We ran r2SCAN on Ca3CuGa3Sn2 [P-62m, no. 189] and found that its shear modulus of elasticity is 34.6 GPa, its Young's modulus E is 85.5 GPa, its Poisson ratio (ν) is 0.23, its theoretical density is 5.14 g/cm³, its B is 53.6 GPa and its universal anisotropy index A^U is 0.43.
When TaTi [P21/m, no. 11] is calculated with r2SCAN, the shear modulus of elasticity is 49.2 GPa, the Young's modulus E is 133 GPa, the Poisson ratio (ν) is 0.35, the theoretical density is 10.8 g/cm³, the B is 146 GPa and the universal anisotropy index A^U is 0.19.
We ran r2SCAN on Ru3Ta2Y [P-3m1, no. 164] and found that its shear modulus of elasticity is 69 GPa and its Young's modulus E is 185 GPa.
When AgAuSe2 [P21/c, no. 14] is calculated with r2SCAN, the shear modulus of elasticity is 13.8 GPa, the Young's modulus E is 37.6 GPa, the Poisson ratio (ν) is 0.36, the theoretical density is 8.38 g/cm³, the B is 41.6 GPa and the universal anisotropy index A^U is 3.2.
We ran r2SCAN on CoFe3Ir2 [Cmmm, no. 65] and found that its shear modulus of elasticity is 85 GPa and its Young's modulus E is 228 GPa.
We ran r2SCAN on Li5Nb6O18 [P1, no. 1] and found that its shear modulus of elasticity is 63.3 GPa, its Young's modulus E is 158 GPa, its Poisson ratio (ν) is 0.25, its theoretical density is 4.57 g/cm³, its B is 104 GPa and its universal anisotropy index A^U is 0.13.
When SiZr5 [Cmmm, no. 65] is calculated with r2SCAN, the shear modulus of elasticity is 23.9 GPa, the Young's modulus E is 66.6 GPa, the Poisson ratio (ν) is 0.39, the theoretical density is 6.35 g/cm³, the B is 102 GPa and the universal anisotropy index A^U is 0.98.
We ran r2SCAN on MnCo [Pm-3m] and found that its shear modulus of elasticity is 119 GPa and its Young's modulus E is 299 GPa.
We ran r2SCAN on La2Pt6Sn [C2/m, no. 12] and found that its shear modulus of elasticity is 44.4 GPa, its Young's modulus E is 121 GPa, its Poisson ratio (ν) is 0.36, its theoretical density is 14.4 g/cm³, its B is 149 GPa and its universal anisotropy index A^U is 0.35.
When GdPdCd [P-62m] is calculated with r2SCAN, the shear modulus of elasticity is 26.5 GPa, the Young's modulus E is 72.3 GPa, the Poisson ratio (ν) is 0.36, the theoretical density is 9.47 g/cm³, the B is 86.8 GPa and the universal anisotropy index A^U is 0.65.
We ran r2SCAN on AlCaF6Na [P-31c, no. 163] and found that its shear modulus of elasticity is 36 GPa and its Young's modulus E is 92 GPa.
When CuRuZr4 [P4/mmm, no. 123] is calculated with r2SCAN, the shear modulus of elasticity is 56.4 GPa, the Young's modulus E is 147 GPa, the Poisson ratio (ν) is 0.31, the theoretical density is 7.60 g/cm³, the B is 126 GPa and the universal anisotropy index A^U is 0.25.
When Hf2O12V2W [Pbcn, no. 60] is calculated with r2SCAN, the shear modulus of elasticity is 30 GPa and the Young's modulus E is 75 GPa.
When full-Heusler Co2CrGa is calculated with r2SCAN, the shear modulus of elasticity is 93.9 GPa, the Young's modulus E is 246 GPa, the Poisson ratio (ν) is 0.31, the theoretical density is 8.71 g/cm³, the B is 217 GPa and the universal anisotropy index A^U is 2.6.
We ran r²SCAN+rVV10 on AuRbS [Cmcm, no. 63] and found that its shear modulus of elasticity is 10 GPa and its Young's modulus E is 25 GPa.
We ran r²SCAN+rVV10 on AlCdSbSe [Cc, no. 9] and found that its shear modulus of elasticity is 22 GPa and its Young's modulus E is 58 GPa.
When Ba3Bi2Te2S4 [R-3m] is calculated with r²SCAN+rVV10, the shear modulus of elasticity is 20.6 GPa, the Young's modulus E is 51.9 GPa, the Poisson ratio (ν) is 0.26, the theoretical density is 5.67 g/cm³, the B is 35.7 GPa and the universal anisotropy index A^U is 1.4.
When Cu2SSeTeZr [C2/m, no. 12] is calculated with r2SCAN, the shear modulus of elasticity is 20.3 GPa, the Young's modulus E is 52.2 GPa, the Poisson ratio (ν) is 0.29, the theoretical density is 5.45 g/cm³, the B is 37.0 GPa and the universal anisotropy index A^U is 0.83.
We ran r2SCAN on Cu2Ga2Sc3 [Immm, no. 71] and found that its shear modulus of elasticity is 50.4 GPa, its Young's modulus E is 128 GPa, its Poisson ratio (ν) is 0.27, its theoretical density is 5.38 g/cm³, its B is 88.7 GPa and its universal anisotropy index A^U is 0.79.
We ran r2SCAN on Ca2LaRuSr [P4/mmm, no. 123] and found that its shear modulus of elasticity is 14.8 GPa, its Young's modulus E is 38.1 GPa, its Poisson ratio (ν) is 0.29, its theoretical density is 3.71 g/cm³, its B is 28.0 GPa and its universal anisotropy index A^U is 0.79.
We ran r2SCAN on Mn4PdV5 [P4/mmm, no. 123] and found that its shear modulus of elasticity is 66.1 GPa, its Young's modulus E is 163 GPa, its Poisson ratio (ν) is 0.23, its theoretical density is 7.09 g/cm³, its B is 99.4 GPa and its universal anisotropy index A^U is 0.49.
When SiSnTi [C2/c, no. 15] is calculated with PBEsol, the shear modulus of elasticity is 62 GPa and the Young's modulus E is 157 GPa.
When Ba2Zn2As2O [C2/m] is calculated with r2SCAN, the shear modulus of elasticity is 33.0 GPa, the Young's modulus E is 82.8 GPa, the Poisson ratio (ν) is 0.25, the theoretical density is 5.95 g/cm³, the B is 55.3 GPa and the universal anisotropy index A^U is 0.47.
We ran r2SCAN on IrTiZr [Pnma, no. 62] and found that its shear modulus of elasticity is 50 GPa and its Young's modulus E is 136 GPa.